| formula | symmetry | theory | result |
|---|---|---|---|
| HfCoSi (hafnium cobalt silicide) | Pnma | r²SCAN | volume dependence of the magnetic moment, ∂ln m/∂ln V 3.17; bulk modulus B 180 GPa |
| Bi2NiZrO6 | P21/c | r²SCAN+U | volume dependence of the magnetic moment, ∂ln m/∂ln V 0.00; bulk modulus B 156 GPa |
| TiVMoGa | F-43m | r²SCAN | volume dependence of the magnetic moment, ∂ln m/∂ln V 4.50; bulk modulus B 161 GPa |
| intermetallic LaHf2Co9 | R-3m | r²SCAN | volume dependence of the magnetic moment, ∂ln m/∂ln V 1.27; bulk modulus B 141 GPa |
| Ba2NiO4 (barium nickel oxide) | I4/mmm | r²SCAN+U | volume dependence of the magnetic moment, ∂ln m/∂ln V 1.51; bulk modulus B 93.6 GPa |
| intermetallic Fe7Co | P2/m | r²SCAN | volume dependence of the magnetic moment, ∂ln m/∂ln V 0.54 |
| Tl2Ni(SO4)2·6H2O | P2_1/c | r²SCAN+U | volume dependence of the magnetic moment, ∂ln m/∂ln V -0.03; bulk modulus B 29.3 GPa |
| Ti2CoIr2CuAl2 | P-4m2 | r²SCAN | volume dependence of the magnetic moment, ∂ln m/∂ln V 1.13; bulk modulus B 200 GPa |
| Ni3Cu2 | R-3m | r²SCAN | volume dependence of the magnetic moment, ∂ln m/∂ln V 2.47; bulk modulus B 190 GPa |
| NbFeAs (niobium iron arsenide) | Pnma | r²SCAN | volume dependence of the magnetic moment, ∂ln m/∂ln V 1.53; bulk modulus B 161 GPa |
| LaFeWO6 (lanthanum iron tungsten oxide) | Pc | r²SCAN+U | volume dependence of the magnetic moment, ∂ln m/∂ln V 0.06; bulk modulus B 171 GPa |
| intermetallic Rh2CoGa | P4/mmm | r²SCAN | volume dependence of the magnetic moment, ∂ln m/∂ln V 0.25; bulk modulus B 216 GPa |
| CaCoF4 (calcium cobalt fluoride) | I4/mcm | r²SCAN+U | volume dependence of the magnetic moment, ∂ln m/∂ln V 0.06; bulk modulus B 70.6 GPa |
| Y2MnIr4Ga3 | P-4m2 | r²SCAN | volume dependence of the magnetic moment, ∂ln m/∂ln V 0.53; bulk modulus B 150 GPa |
| TiTaMnCo | P4mm | r²SCAN | volume dependence of the magnetic moment, ∂ln m/∂ln V 1.68; bulk modulus B 203 GPa |
| MnNb3Se6 (manganese niobium selenide) | P6_322 | r²SCAN | volume dependence of the magnetic moment, ∂ln m/∂ln V 0.32; bulk modulus B 61.9 GPa |
| Cr3N (chromium nitride) | C222_1 | r²SCAN | volume dependence of the magnetic moment, ∂ln m/∂ln V 1.39; bulk modulus B 125 GPa |
| Ni4Ir | I4/m | r²SCAN | volume dependence of the magnetic moment, ∂ln m/∂ln V 1.15; bulk modulus B 238 GPa |
| intermetallic VInSn4 | P4/mcc | r²SCAN | volume dependence of the magnetic moment, ∂ln m/∂ln V 2.33; bulk modulus B 50.7 GPa |
| intermetallic VCrFeAl | F-43m | r²SCAN | volume dependence of the magnetic moment, ∂ln m/∂ln V 2.18; bulk modulus B 162 GPa |
| intermetallic TiFeCoIn | F-43m | r²SCAN | volume dependence of the magnetic moment, ∂ln m/∂ln V 1.51; bulk modulus B 132 GPa |
| intermetallic Ti2Al | Cmcm | r²SCAN | volume dependence of the magnetic moment, ∂ln m/∂ln V 4.61; bulk modulus B 109 GPa |
| La2Rh6P (lanthanum rhodium phosphide) | Fm-3m | r²SCAN | volume dependence of the magnetic moment, ∂ln m/∂ln V 25.5; bulk modulus B 157 GPa |
| CrON | C2/m | r²SCAN | volume dependence of the magnetic moment, ∂ln m/∂ln V 1.02; bulk modulus B 246 GPa |
| intermetallic Hf6MnGa2 | P-62m | r²SCAN | volume dependence of the magnetic moment, ∂ln m/∂ln V 4.09; bulk modulus B 109 GPa |
| FeSnF4 (iron tin fluoride) | P-1 | r²SCAN+U | volume dependence of the magnetic moment, ∂ln m/∂ln V 0.02; bulk modulus B 34.5 GPa |
| Sc2NbCo9 | R-3m | r²SCAN | volume dependence of the magnetic moment, ∂ln m/∂ln V 1.20; bulk modulus B 165 GPa |
| intermetallic Ca3LaMg4 | P4/mmm | r²SCAN | volume dependence of the magnetic moment, ∂ln m/∂ln V 1.24; bulk modulus B 28.0 GPa |
| CoBPO4(OH)2 | P3_121 | r²SCAN+U | volume dependence of the magnetic moment, ∂ln m/∂ln V -0.01; bulk modulus B 101 GPa |
| Cu6FeGeSe8 | F-43m | r²SCAN | volume dependence of the magnetic moment, ∂ln m/∂ln V 1.09; bulk modulus B 71.6 GPa |
| Mg3FeO6 (magnesium iron oxide) | R-3 | r²SCAN+U | volume dependence of the magnetic moment, ∂ln m/∂ln V 0.27; bulk modulus B 141 GPa |
| epsilon-TiO | - | r²SCAN+U | volume dependence of the magnetic moment, ∂ln m/∂ln V 5.24; bulk modulus B 190 GPa |